[r2SCAN+rVV10] CuGaP2Cl4 (space group Ccce, #68): second-order elastic constant C11 = 27.4 GPa, second-order elastic constant C12 = 5.8 GPa, second-order elastic constant C13 = 13.1 GPa, second-order elastic constant C22 = 27.2 GPa, second-order elastic constant C23 = 8.7 GPa, second-order elastic constant C33 = 21.2 GPa
[r2SCAN+rVV10] CoPdTe4 (space group C2/m, #12): second-order elastic constant C11 = 74.5 GPa, second-order elastic constant C12 = 32.5 GPa, second-order elastic constant C13 = 39.5 GPa, second-order elastic constant C22 = 129 GPa, second-order elastic constant C23 = 60.4 GPa, second-order elastic constant C33 = 92.9 GPa
[r2SCAN meta-GGA] Co3AuAl4 (space group P4/mmm, #123): plasma frequency ωp = 5.60 eV, rms Fermi velocity ⟨v_F²⟩^(1/2) = 8.13 ×10⁵ m/s, interconnect figure of merit ρλ = 13.4 ×10⁻¹⁶ Ω m², minimum plasma frequency = 5.39 eV, largest intraband plasma frequency = 5.70 eV, ρλ along the most favorable axis = 12.9 ×10⁻¹⁶ Ω m²
[HSE06 + spin-orbit coupling] Ba3ScTe5 (space group P6_3/mcm, #193), holes: Seebeck coefficient α for a doping density of 1e+18/cm³ at 600 K = 1 uV/K, Seebeck coefficient α for a doping density of 1e+19/cm³ at 600 K = 1 uV/K, Seebeck coefficient α for a doping density of 1e+20/cm³ at 600 K = -1 uV/K, Seebeck coefficient α for a doping density of 1e+21/cm³ at 600 K = -1 uV/K